Calculated properties

AlB2-type HfB2 (P6/mmm) by G0W0@r²SCAN -> Fermi-level band narrowing in r2SCAN-based single-shot GW -1 %, G0W0 occupied bandwidth (r2SCAN starting point) 14.38 eV, G0W0 quasiparticle weight at the Fermi level (r2SCAN starting point) 0.783